OFR2 predicts that Zn$_5$MgS$_3$Se$_3$ [P3m1, #156] has a hole mass (harmonic mean over directions) of 0.382 m_e. r2SCAN-L predicts that SrCaMo2O8 [I-4] has a hole mass (harmonic mean over directions) of 2.441 m_e and an energy of mixing from CaMoO4 and SrMoO4 in the I41/a structure of 8.315 meV/atom. PBEsol gives Ba2TlIO6 [R-3] (remark: doubtful: two programs disagree under PBEsol) a hole mass (harmonic mean over directions) of 1.192 m_e. r2SCAN gives Fr$_3$OBr [P6$_3$/mmc, #194] (remark: doubtful) a hole mass (harmonic mean over directions) of 1.968 m_e. AM05 gives VCu$_2$LiS$_3$Se [Cm, #8] (remark: doubtful) a hole mass (harmonic mean over directions) of 0.793 m_e. r2SCAN gives Mo$_2$ZnMgN$_4$ [P-3m1, #164] (uniaxial strain ε = -3.6% along [0001]) a hole mass (harmonic mean over directions) of 0.611 m_e, an energy relative to the unstrained cell of 25.38 meV/atom and a uniaxial stress, positive in tension of -23.20 GPa. LDA predicts that SiSn [I-4, #82] (biaxially strained by +1.6% in the (001) plane) has a hole mass (harmonic mean over directions) of 0.072 m_e. LDA predicts that Sr$_2$SiF$_8$ [C2/m, #12] (remark: doubtful) has a hole mass (harmonic mean over directions) of 2.277 m_e. LMBJ predicts that LuYGe$_2$O$_7$ [C2, #5] (remark: doubtful) has a hole mass (harmonic mean over directions) of 4.934 m_e. LDA predicts that TaLaSrBaO$_6$ [R3, #146] (remark: doubtful) has a hole mass (harmonic mean over directions) of 1.868 m_e. LDA predicts that C$_{10}$H$_8$ClNO$_2$S [P-1, #2] (remark: doubtful) has a hole mass (harmonic mean over directions) of 5.618 m_e. LDA gives K4OCl2 [I4/mmm] a hole mass (harmonic mean over directions) of 1.231 m_e. mBJ predicts that Al$_4$PAsSb$_2$ [Cm, #8] (uniaxial strain ε = -3% along [001]) has a hole mass (harmonic mean over directions) of 0.296 m_e. PBEsol predicts that NaSeO$_2$F [P2$_1$/m, #11] (remark: doubtful) has a hole mass (harmonic mean over directions) of 4.853 m_e. r2SCAN+D4 predicts that C$_8$H$_{26}$Al$_2$N$_4$ [P-1, #2] (at 1.5 GPa) has a hole mass (harmonic mean over directions) of 3.006 m_e. PBEsol predicts that MoSc$_2$N$_4$ [Fddd, #70] has a hole mass (harmonic mean over directions) of 0.889 m_e, a shear modulus (Hill average) of 57.89 GPa, a Young's modulus (Hill average) of 154.1 GPa, a highest zone-centre vibration of the computed cell of 903.3 cm⁻¹, a Poisson's ratio (Hill average) of 0.331 and a longitudinal speed of sound in a polycrystal of 7.079 km/s. r2SCAN gives SnSi3O8 [C2] (remark: doubtful) a hole mass (harmonic mean over directions) of 3.601 m_e. mBJ predicts that Hg$_3$PI$_3$ [Pm, #6] (at the lattice parameters of Hg$_3$AsI$_3$) has a hole mass (harmonic mean over directions) of 0.510 m_e. r2SCAN gives Al$_7$P$_6$Sb [Cm, #8] (uniaxial strain ε = -0.75% along [010]) a hole mass (harmonic mean over directions) of 0.351 m_e, an energy relative to the unstrained cell of 0.509 meV/atom and a uniaxial stress, positive in tension of -0.996 GPa. r2SCAN gives AuCuO [P21/m] a hole mass (harmonic mean over directions) of 0.406 m_e. r2SCAN predicts that orthorhombic ZnSiN$_2$ (+4.5% [001]/[100] shear strain) has a hole mass (harmonic mean over directions) of 1.215 m_e, an energy relative to the unstrained cell of 6.651 meV/atom and a shear stress of 4.570 GPa. r2SCAN+rVV10 predicts that Sc$_4$SnS$_7$ [P-3m1, #164] has a hole mass (harmonic mean over directions) of 1.315 m_e. PBEsol predicts that Ca$_2$SiO$_4$ [P2$_1$/m, #11] (remark: doubtful) has a hole mass (harmonic mean over directions) of 2.637 m_e. WC predicts that ZnBeSiGeAs$_4$ [I-4, #82] has a hole mass (harmonic mean over directions) of 0.155 m_e. r2SCAN+rVV10 gives Cd$_2$Pb$_3$S$_5$ [R3m, #160] a hole mass (harmonic mean over directions) of 0.873 m_e. r2SCAN gives chalcopyrite SnCdP$_2$ [I-42d, #122] (+2% equibiaxial strain in (100), other strain components zero) a hole mass (harmonic mean over directions) of 0.137 m_e, an energy relative to the unstrained cell of 8.282 meV/atom and a mean in-plane stress, positive in tension of 2.636 GPa. PBEsol predicts that Sr4PbSe5 [I4/m] has a hole mass (harmonic mean over directions) of 0.360 m_e, a shear modulus (Hill average) of 28.01 GPa, a Young's modulus (Hill average) of 70.10 GPa, an elastic constant C11 of 100.7 GPa and an elastic constant C12 of 25.05 GPa. r2SCAN predicts that MoCs$_2$F$_5$ [P4/mmm, #123] (remark: not the ground state; doubtful) has a hole mass (harmonic mean over directions) of 2.878 m_e. HISS gives TaNa$_3$S$_4$ [I-42m, #121] (remark: doubtful) a hole mass (harmonic mean over directions) of 3.182 m_e. PBEsol gives Ba$_2$FrF$_5$ [I4/mmm, #139] (remark: doubtful) a hole mass (harmonic mean over directions) of 1.383 m_e. r2SCAN predicts that CsLaS2 [R-3m] (+1.6% biaxial strain in the (11-20) plane, other dimensions held) (remark: doubtful) has a hole mass (harmonic mean over directions) of 0.909 m_e.